Crystal	Symmetry	Functional	Remark	Result	observed
RbBaTaS4	Pnma	r2SCAN+rVV10	-	energy above hull 0.0 meV/atom; cohesive energy 5.12 eV/atom; density 4.33 g/cm³; formation energy with spin-orbit coupling -1.733 eV/atom	-
Ba2TeSe	R3m	r2SCAN+rVV10	-	energy above hull 102 meV/atom; cohesive energy 4.57 eV/atom; density 5.06 g/cm³; formation energy with spin-orbit coupling -2.149 eV/atom	-
Cs2PbZn2S4	C2/m	r2SCAN+rVV10	-	energy above hull 21 meV/atom; cohesive energy 3.34 eV/atom; density 4.97 g/cm³; formation energy with spin-orbit coupling -1.054 eV/atom	-
NiTeO4	Imma	r2SCAN+U	-	energy above hull 169 meV/atom; density 5.29 g/cm³; formation energy with spin-orbit coupling -1.039 eV/atom	-
Er7IrI12	R-3	r2SCAN+rVV10	4f levels left out	energy above hull 0.0 meV/atom; density 6.64 g/cm³; formation energy with spin-orbit coupling -1.445 eV/atom	-
Ba2Sb2O7	Imma	r2SCAN meta-GGA	-	energy above hull 19 meV/atom; cohesive energy 4.88 eV/atom; density 6.42 g/cm³; formation energy with spin-orbit coupling -2.235 eV/atom	-
Cs4Pd(PO4)2	P-1	r2SCAN meta-GGA	-	energy above hull 0.0 meV/atom; cohesive energy 4.60 eV/atom; density 4.33 g/cm³	-
FrFeMo2O8	P-3	r2SCAN+U	-	energy above hull 0.0 meV/atom; density 4.36 g/cm³; formation energy with spin-orbit coupling -1.983 eV/atom	-
AgIrF5	C2/c	r2SCAN meta-GGA	-	energy above hull 14 meV/atom; cohesive energy 3.60 eV/atom; density 6.35 g/cm³; formation energy with spin-orbit coupling -1.563 eV/atom	-
C12H10Li2O6	C2/c	r2SCAN+rVV10	-	energy above hull 117 meV/atom; cohesive energy 5.20 eV/atom; density 1.52 g/cm³	-
Fr3KH4	Cmmm	r2SCAN+rVV10	-	energy above hull 25 meV/atom; density 4.87 g/cm³; formation energy with spin-orbit coupling -0.227 eV/atom	-
Fe2NbV3(PO4)6	P1	r2SCAN+U	-	energy above hull 24 meV/atom; density 3.45 g/cm³	-
Li3NpO4	I4/mmm	r2SCAN+U	-	energy above hull 10 meV/atom; density 6.42 g/cm³	-
Rb2SeI2Cl4	I4/m	r2SCAN+rVV10	-	energy above hull 37 meV/atom; cohesive energy 2.57 eV/atom; density 3.71 g/cm³; formation energy with spin-orbit coupling -1.173 eV/atom	-
Cs4PbGe3Cl12	Im-3m	r2SCAN+rVV10	-	energy above hull 28 meV/atom; cohesive energy 3.34 eV/atom; density 3.78 g/cm³; formation energy with spin-orbit coupling -1.615 eV/atom	-
Cr3B7O13I boracite	-	r2SCAN+U	-	energy above hull 0.0 meV/atom; density 4.15 g/cm³; formation energy with spin-orbit coupling -2.429 eV/atom	density 4.13 g/cm³ (cubic boracite, from X-ray cell, X-ray diffraction)